WC run on rubidium lutetium chloride Rb3LuCl6 [R-3, No. 148] finished: VRH shear modulus G = 3.04 GPa, E_VRH = 8.56 GPa, elastic constant C11 = 28.67 GPa, elastic constant C12 = 16.95 GPa, elastic constant C13 = 9.59 GPa
r2SCAN run on Sr2GaTaO6 (strontium gallium tantalate) [C2/m, No. 12] finished: number of 2p electrons per oxygen atom in filled states = 5.1, VBM-referenced center of mass of the occupied O 2p partial DOS = -2.05 eV
r²SCAN+rVV10 run on cesium lanthanum cerium sulfide Cs3La2CeS6 [C2/m, No. 12] finished: number of 4f electrons per cerium atom in filled states = 1.2, VBM-referenced center of mass of the occupied Ce 4f partial DOS = -0.28 eV, number of 3p electrons per sulfur atom in filled states = 4.9, VBM-referenced center of mass of the occupied S 3p partial DOS = -2.91 eV
r2SCAN run on Sc-Fe-Ga compound Sc11Fe4Ga9 [Cmmm, No. 65] finished: Sc 3d contribution to N(E_F) in states per eV per Sc atom = 0.46, Fe 3d contribution to N(E_F) in states per eV per Fe atom = 0.46, Ga 4s contribution to N(E_F) in states per eV per Ga atom = 0.010, Ga 4p contribution to N(E_F) in states per eV per Ga atom = 0.18
r2SCAN run on PbMoO3(SeO3) [P-1, No. 2] finished: number of 4p electrons per selenium atom in filled states = 2.1, VBM-referenced center of mass of the occupied Se 4p partial DOS = -4.83 eV, number of 2p electrons per oxygen atom in filled states = 4.8, VBM-referenced center of mass of the occupied O 2p partial DOS = -2.90 eV
r2SCAN run on TlSc2IO8 [Cmmm, No. 65] finished: V/N = 12.4 Å³ per atom
r2SCAN run on Sc-Co-Ni-Au compound Sc4CoNi2Au [R-3m, No. 166] finished: average net Bader charge per Sc atom = 1.52 e, average net Bader charge per Co atom = -1.44 e, average net Bader charge per Ni atom = -1.37 e, average net Bader charge per Au atom = -1.90 e
r2SCAN run on La-Ni-Cu compound LaNi3Cu2 [P6/mmm, No. 191] finished: absolute value of eQV_zz/h at the nickel nucleus = 14.1 MHz, position of the highest-frequency peak in the nickel NQR spectrum = 8.04 MHz, V_zz at the Cu nucleus = -6.13 ×10²¹ V/m², EFG asymmetry parameter η at the Cu site = 0.00, absolute value of eQV_zz/h at the copper nucleus = 32.6 MHz, position of the highest-frequency peak in the copper NQR spectrum = 16.3 MHz
r²SCAN+rVV10 run on NaCa3Sb2H [Immm, No. 71], 121Sb Mössbauer spectrum finished: Sb isomer shift relative to InSb = 1.71 mm/s, eQV_zz(Sb) = -1.21 mm/s, V_zz at the Sb nucleus = 2.76 ×10²¹ V/m², EFG asymmetry parameter η at the Sb site = 0.16
r2SCAN run on Zr-Ru-Zn compound ZrRuZn4 [F-43m, No. 216] finished: number of 4d electrons per zirconium atom in filled states = 3.5, VBM-referenced center of mass of the occupied Zr 4d partial DOS = -2.63 eV, number of 4d electrons per ruthenium atom in filled states = 7.7, VBM-referenced center of mass of the occupied Ru 4d partial DOS = -2.12 eV, number of 3d electrons per zinc atom in filled states = 9.9, VBM-referenced center of mass of the occupied Zn 3d partial DOS = -7.90 eV
HSE12s run on Hf-Ir compound HfIr [P4/mmm, No. 123] finished: calculated band gap = 0.00 eV
r2SCAN run on Sr2La2O5 [Cmce], at 300 K finished: cubic anharmonic force as a percentage of the harmonic force at classical thermal displacements = 13, percent of heat-carrying phonon scattering due to four-phonon processes = 10, coherence contribution to lattice thermal conductivity in percent = 25
HSE06 + spin-orbit coupling run on copper gold indium oxide CuAu2InO6 [C2/c, No. 15], negative charge carriers (e⁻) finished: S (600 K, doping 1e+18 cm⁻³) = -710 μV K⁻¹, S (600 K, doping 1e+19 cm⁻³) = -512 μV K⁻¹, S (600 K, doping 1e+20 cm⁻³) = -314 μV K⁻¹, S (600 K, doping 1e+21 cm⁻³) = -121 μV K⁻¹
r2SCAN run on SbO2F [C2/c] finished: highest lattice vibrational frequency = 905 cm^-1, highest LO phonon frequency at Γ = 905 cm^-1, DOS-weighted average phonon frequency ω_av = 368 cm^-1, Debye characteristic temperature from the first moment of the phonon spectrum = 706 K, width of the largest phonon bandgap = 50 cm^-1, energy of zero-point lattice vibrations = 68.4 meV/atom
r²SCAN+rVV10 run on BiMgSe2I [C2/m] finished: energy offset between the first and second valence bands = 0.07 eV
r2SCAN run on Sr-Y-Pt-Ga compound Sr2YPt4Ga3 [P-4m2, No. 115] finished: electronic density of states N(E_F) with SO coupling = 0.56 per eV per atom
r²SCAN+rVV10 run on cesium neptunium oxide Cs4NpO5 [I4/m, No. 87] finished: magnitude of the Np spin magnetic moment with spin-orbit coupling = 0.92 μ_B
r2SCAN run on B20-type manganese monogermanide, (111) surface, top layer Ge, then 3 Mn finished: E_vac − E_F = 4.47 eV
r2SCAN run on barium calcium platinum silicide BaCaPtSi3 [Fmmm, No. 69] finished: wavelength of the reflectance dip = 520 nm, reflectance at the dip = 36 %
r2SCAN run on Zr3GeO8 [P-43m, No. 215] finished: E_form = -3.28 eV/atom
r2SCAN run on Nb2RhGa3 [P63/mmc] finished: number of 4p electrons per gallium atom in filled states = 2.2, normalized first moment of the occupied Ga 4p projected density of states about E_F = -3.97 eV
r²SCAN+rVV10 run on amorphous (Al2O3)0.471(SrO)0.397(SiO2)0.132 (remark: a learned potential made the glass; this method failed its lab check; its conductivities tend to be low) finished: thermal conductivity (Allen-Feldman, 300 K) = 0.872 W/m-K, thermal diffusivity κ/(ρc) at room temperature = 0.416 mm²/s
r2SCAN run on CaAlTaO5 [P21/c] finished: average net Bader charge per Ca atom = 1.65 e, average net Bader charge per Al atom = 2.56 e, average net Bader charge per Ta atom = 3.08 e, average net Bader charge per O atom = -1.46 e
SOGGA run on copper tin antimonide Cu12Sn3Sb [Fmm2, No. 42] (remark: doubtful: it includes the strain energy of another functional's geometry) finished: E_form = -0.04 eV/atom